- Sn2Si3Ge5 (No. 119): MS2 unit-cell volume 480.6 Å³, number of atoms in the cell 20
- Au5Al (P-62m): PET-OMat-S (machine-learned potential) cell volume V (6 atoms) 104.9 Å³
- Pd4AuSn (No. 12): DFT (PBEsol) volume of the conventional unit cell 188.5 Å³, number of formula units Z 2
- KCNSe (No. 57): SevenNet-0 (machine-learned potential) conventional cell volume 380.6 Å³, number of formula units Z 4, volume per atom 23.79 Å³
- K3RbI4 (No. 65): PET-MAD-S 1.6+D3(BJ) (machine-learned potential) unit cell volume 710.5 Å³, number of formula units Z 2
- YMgCo3Si (No. 146): DFT (r2SCAN) unit cell volume (hexagonal axes, 108 atoms) 1592 Å³
- TlCl (No. 225): PET-OMAD-S (machine-learned potential) unit cell volume (Z = 4) 253.7 Å³
- Ta2NbPAs2 (No. 6): SevenNet-l3i5 (machine-learned potential) cell volume V (Z = 1) 109.9 Å³, volume per atom 18.31 Å³